First-principles data

GGA-PBEsol run on Ti6BAs2 (P-62m) finished: cell volume V = 129.7 Å³, number of atoms in the cell = 9
r2SCAN+D3(BJ)-ATM run on Nb3WO6 (R3) finished: unit-cell volume (hexagonal axes) = 336.8 Å³, number of atoms in the cell = 30, volume per atom = 11.23 Å³
MACE-MPA-0 (machine-learned potential) run on Ba2PbHfO6 (P4/mmm) finished: volume of the unit cell = 155.9 Å³, number of formula units Z = 1, volume per atom = 15.59 Å³
r²SCAN run on rubidium rhodium oxide (Rb7RhO6) (Ibam) finished: cell volume V = 1289 Å³, number of atoms in the cell = 56
GGA-PBE run on strontium zirconium titanium oxide (Sr2ZrTiO6) (P4/mmm) finished: unit cell volume = 133.9 Å³, number of formula units Z = 1
DFT-LDA run on 6H-SiC finished: unit-cell volume (12 atoms) = 122.6 Å³
r²SCAN run on ScPd5H2 (Cmmm) finished: unit-cell volume (16 atoms) = 196.0 Å³
DFT-LDA run on Ru2CoNiAl4 (P4mm) finished: volume of the conventional unit cell (Z = 1) = 97.14 Å³, volume per atom = 12.14 Å³
GGA-PBEsol run on Na2AgPoF (P4/mmm) finished: volume of the conventional unit cell (5 atoms) = 102.6 Å³, volume per atom = 20.52 Å³
PET-MAD-S 1.6 (machine-learned potential) run on TaW2Mo4 (I4mm) finished: volume of the unit cell (Z = 2) = 225.7 Å³
PET-MAD-S 1.6 (machine-learned potential) run on zirconium hafnium molybdenum nitride (ZrHfMo4N6) (P-3m1) finished: unit cell volume (12 atoms) = 128.3 Å³
r2SCAN+rVV10 run on Ce3Pd3Bi4 (I-43d) finished: unit cell volume (Z = 4) = 1012 Å³
MACE-MPA-0 (machine-learned potential) run on RbKNaRhH6 (P3m1) finished: unit cell volume (Z = 1) = 170.1 Å³
SCAN run on scandium gallium aluminum nitride (Sc3Ga2Al3N8) (Pm) finished: unit cell volume = 192.1 Å³, number of formula units Z = 1
GGA-PBEsol run on matlockite-type NdOCl finished: volume of the unit cell = 104.9 Å³, number of atoms in the cell = 6, volume per atom = 17.48 Å³
SevenNet-0 (machine-learned potential) run on Ta2Ru3IrCo2 intermetallic (Pmm2) finished: cell volume = 112.9 Å³, number of formula units Z = 1
r²SCAN run on thorium beryllium silicide (ThBeSi3) (I4mm) finished: unit-cell volume = 167.0 Å³, number of atoms in the cell = 10
r²SCAN run on K2SeSO8 (P1) finished: unit cell volume = 193.9 Å³, number of atoms in the cell = 12
rev-vdW-DF2 run on Ge2TaAsTe5 (P3m1) finished: unit cell volume = 244.0 Å³, number of formula units Z = 1
r²SCAN run on Al6C3N2 (R-3m) finished: unit cell volume (hexagonal axes) = 369.6 Å³, number of formula units Z = 3, volume per atom = 11.20 Å³
GGA-PBEsol run on Sr2AgHgBi2 intermetallic (P3m1) finished: unit cell volume (Z = 2) = 364.4 Å³, volume per atom = 30.37 Å³
SCAN+rVV10 run on NaBiTi2O6 (Imm2) finished: cell volume (20 atoms) = 227.7 Å³
HSE run on Al4PAs3 (Pmm2) finished: unit cell volume = 177.8 Å³, number of formula units Z = 1
HSE run on calcium tin lead sulfide (CaSnPb3S5) (Imm2) finished: unit cell volume = 512.7 Å³, number of atoms in the cell = 20